Simulation summary

When Fm-3m Cu(110) on I4/mmm TiGa3(112) is calculated with r2SCAN+rVV10, the work of separation is 3.00 J/m2, the shortest interfacial contact distance is 2.36 Å and the contact potential difference V_CPD is 0.39 eV. We ran r2SCAN on Ta3NaO8 in Ibam and found that its ratio of bulk modulus to shear modulus is 2.46, its speed of longitudinal sound waves is 6.18 km/s, its transverse elastic wave velocity vt is 3.18 km/s, its average sound velocity is 3.56 km/s, its Debye temperature (ΘD) is 476 K and its glass limit of κ_lat is 1.4 W/m-K. We ran r2SCAN+rVV10 on tetragonal Ga2AsP(112) [zincblende (110)] with a cubic GaSb(110) overlayer and found that its work of separation is 0.75 J/m2, its shortest interfacial contact distance is 2.41 Å and its dipole potential step across the interface is -0.27 eV. When SnCdCu2SeS3 in Cm is calculated with r2SCAN+rVV10, the density ρ is 5.11 g/cm³, the decomposition energy (negative if stable) is 19 meV per atom and the E_coh is 3.61 eV atom⁻¹. We ran r2SCAN on VTiCrTe4 in Cm and found that its total magnetic moment per atom is 1.0 μ_B/atom. When the Si(111)–La5Si3 interface, with interfacial Ge is calculated with r2SCAN with HSE06 band edges (remark: this method failed its lab check), the electron injection barrier is 0.40 eV and the hole injection barrier is 0.72 eV. When Au3AgZr8Hf4 in I4/mmm is calculated with SevenNet-l3i5 (machine-learned potential), the vt (polycrystal) is 1.692 km/s and the elastic-constant Debye temperature TD is 204.1 K. We ran r2SCAN on Pd15P2 in R-3 and found that its intraband plasma frequency Ωp is 3.0 eV, its vF,rms is 0.40 ×10⁶ m/s, its logarithmic average phonon frequency ω_log is 11 meV, its root-mean-square phonon energy ħω_2 weighted by electron–phonon coupling is 16 meV, its λ⟨ω²⟩ is 39 meV² and its phonon energy ħω where cumulative λ(ω) reaches λ/2 is 11 meV. When Zn3Fr2S4 in Ibam is calculated with r2SCAN+rVV10, the E above hull is 0.0 meV per atom, the density ρ is 5.49 g/cm³ and the ΔEf with SOC is -1.154 eV atom⁻¹. We ran HLE17 on BiNSe2F6 in Cmmm and found that its theoretical energy gap is 1.2 eV. We ran r2SCAN+rVV10 on a self-trapped electron polaron in TaOI2 in C2/m (remark: no self-trapped carrier was found) and found that its self-trapping energy is 0.00 eV. We ran HSE06+SOC on electrons in CdCl2-type CdBr2 in R-3m and found that its absolute Seebeck coefficient S(T = 900 K) at doping level N = 1e+18 cm⁻³ is -475 μV K⁻¹, its absolute Seebeck coefficient S(T = 900 K) at doping level N = 1e+19 cm⁻³ is -281 μV K⁻¹ and its absolute Seebeck coefficient S(T = 900 K) at doping level N = 1e+20 cm⁻³ is -116 μV K⁻¹. When PtRuLa2Si6 in Amm2 is calculated with HSE06, the theoretical energy gap is 0.0 eV. When TiTl2Br5Cl in I4mm is calculated with r2SCAN+rVV10, the electron density-of-states effective mass is 2.2 m_0, the 300 K effective density of conduction-band states NC is 7.9e+19 per cm³, the splitting between the lowest and second-lowest conduction bands is 0.02 eV, the hole effective mass mp* is 1.2 m_0, the hole density-of-states effective mass is 3.5 m_0 and the effective density of states in the valence band at 300 K is 1.7e+20 per cm³. When MgTm2Ge2 (100) in P4/mbm (outermost layer Mg, subsurface Ge) is calculated with r2SCAN, the work function φ is 3.9 eV. We ran r2SCAN on PbCdC2O6 in R-3 and found that its ab-plane effective electron mass is 0.50 m_0 and its electron m* (∥ c) is 1.4 m_0. We ran r2SCAN on Zn2AsPO7 in Cm and found that its E above hull is 13 meV per atom, its E_coh is 4.47 eV atom⁻¹ and its density ρ is 4.60 g/cm³. When Ba2NiWO6 in Fm-3m is calculated with vdW-DF3-opt2 (remark: in its own antiferromagnetic order), the total magnetic moment per atom is 0.0 μ_B/atom. When TaBiO4 in Cm is calculated with r2SCAN, the bulk modulus is 100 GPa. When MnAcTeO6 in Cc is calculated with r2SCAN+U, the average spin moment per Mn atom including induced moments is 4 Bohr magnetons. When NiMoWP3 in C2/m is calculated with r2SCAN, the ⟨V_Bader⟩(W) is 13.6 Å3, the ⟨V_Bader⟩(Mo) is 13.3 Å3, the ⟨V_Bader⟩(Ni) is 10.1 Å3 and the ⟨V_Bader⟩(P) is 15.7 Å3. When RbLiRuO4 in P63 is calculated with r2SCAN, the hole effective mass mh* in the (001) plane is 18 m_0. When Rb2ScInI2Br4 in P-1 is calculated with PET-OMAD-S (machine-learned potential), the bulk modulus is 13 GPa. When ZnAg2SiTe4 in I-42m is calculated with r2SCAN+rVV10, the average Bader charge of Ag is 0.13 e, the average Bader charge of Zn is 0.61 e, the average Bader charge of Si is 0.88 e and the average Bader charge of Te is -0.44 e. We ran r2SCAN+rVV10 on Sr2MnGaTe5 in Cmc21 (at 300 K) and found that its median phonon MFP for thermal transport is 6.9 nm, its thermal-conductivity-weighted median phonon group velocity is 1.1 km/s and its median lifetime of heat-carrying phonons is 6.2 ps. When Sn2Cu2Sm in P4/nmm is calculated with r2SCAN, the imaginary part of the interband dielectric function at 3 eV is 14 and the imaginary part of the interband dielectric function at 5 eV is 8.0. We ran r2SCAN+U+rVV10 on TiLi2NaBr6 in P1 and found that its EFG tensor eigenvalue Vzz for Na is -0.09 ×10²¹ V/m², its Na-site field-gradient asymmetry parameter is 0.57, its abs(CQ) for Na is 0.227 MHz, its highest Na NQR frequency is 0.120 MHz, its EFG tensor eigenvalue Vzz for Ti is 8.64 ×10²¹ V/m² and its Ti-site field-gradient asymmetry parameter is 0.08. We ran r2SCAN+rVV10 on GaKTe2 in C2/c and found that its bulk modulus is 19 GPa. When Ta2CN in P4/mmm is calculated with r2SCAN (remark: has imaginary modes; without LO-TO splitting), the top zone-centre optical mode is 569 cm^-1. We ran HSE06 on a W_i center in wurtzite AlN (remark: further charges may be stable) and found that its zero-phonon line (ZPL) for hole capture at q = +1 is 2.94 eV, its structural relaxation energy after a defect of charge +1 captures a hole is 0.61 eV, its mean phonon energy ħω for hole capture at q = +1 is 88 meV, its classical NMP hole-capture barrier (initial charge state +1) is 2.21 eV and its luminescence band width at 300 K for capture of a hole by the defect with charge +1 is 0.56 eV. When BeHgS2 in I-42d (at 600 K) is calculated with r2SCAN, the phonon thermal conductivity in the a direction inside one 100 nm grain is 0.90 W/m-K, the κL ∥ b (within one 100 nm grain) is 0.90 W/m-K and the intragranular κ_lat along the c axis (grain size 100 nm) is 0.88 W/m-K. When AlCuCoSc in F-43m is calculated with r2SCAN, the formation energy from the elements is -0.4 eV atom⁻¹.